DFT results

1. Mg$_4$Pt$_{15}$Sc (P4/mmm, no. 123): r2SCAN average QTAIM atomic volume of Sc 9.0 Å3, average QTAIM atomic volume of Mg 4.9 Å3, average QTAIM atomic volume of Pt 18.4 Å3
2. Ca5AuGa4 (P4/mmm): r2SCAN average QTAIM atomic volume of Ca 14.6 Å3, average QTAIM atomic volume of Au 34.5 Å3, average QTAIM atomic volume of Ga 33.4 Å3
3. double perovskite La$_2$MgO$_6$Rh: r2SCAN average QTAIM atomic volume of La 17.5 Å3, average QTAIM atomic volume of Mg 4.4 Å3, average QTAIM atomic volume of Rh 10.5 Å3, average QTAIM atomic volume of O 12.2 Å3
4. AlAuTe$_2$ (P-1, no. 2): r2SCAN+rVV10 average QTAIM atomic volume of Au 25.9 Å3, average QTAIM atomic volume of Al 7.0 Å3, average QTAIM atomic volume of Te 41.4 Å3
5. C8H17N3O4S2 (P21): r2SCAN+rVV10 average QTAIM atomic volume of C 9.9 Å3, average QTAIM atomic volume of H 6.1 Å3, average QTAIM atomic volume of O 18.0 Å3, average QTAIM atomic volume of N 12.6 Å3, average QTAIM atomic volume of S 5.4 Å3
6. Li$_6$NaO$_8$RbSi$_2$ (C2/m, no. 12): r2SCAN average QTAIM atomic volume of Rb 22.0 Å3, average QTAIM atomic volume of Na 8.0 Å3, average QTAIM atomic volume of Li 3.0 Å3, average QTAIM atomic volume of Si 2.8 Å3, average QTAIM atomic volume of O 17.2 Å3
7. BaGaSi (P-6m2): r2SCAN average QTAIM atomic volume of Ba 28.8 Å3, average QTAIM atomic volume of Ga 23.9 Å3, average QTAIM atomic volume of Si 27.6 Å3
8. CrNi$_2$Rh$_3$ (Cmmm, no. 65): r2SCAN average QTAIM atomic volume of Cr 9.7 Å3, average QTAIM atomic volume of Ni 10.7 Å3, average QTAIM atomic volume of Rh 15.1 Å3
9. Ba2CrH6 (Fm-3m): r2SCAN average QTAIM atomic volume of Ba 26.8 Å3, average QTAIM atomic volume of Cr 11.2 Å3, average QTAIM atomic volume of H 11.0 Å3
10. LaAuOS (P21): r2SCAN average QTAIM atomic volume of La 20.3 Å3, average QTAIM atomic volume of Au 32.5 Å3, average QTAIM atomic volume of O 14.8 Å3, average QTAIM atomic volume of S 28.4 Å3
11. GaPSe$_4$ (C2/c, no. 15): r2SCAN+rVV10 average QTAIM atomic volume of Ga 14.3 Å3, average QTAIM atomic volume of P 15.2 Å3, average QTAIM atomic volume of Se 34.5 Å3
12. AtCa$_2$Sb (R-3m, no. 166): r2SCAN+rVV10 average QTAIM atomic volume of Ca 15.9 Å3, average QTAIM atomic volume of Sb 53.7 Å3, average QTAIM atomic volume of At 56.1 Å3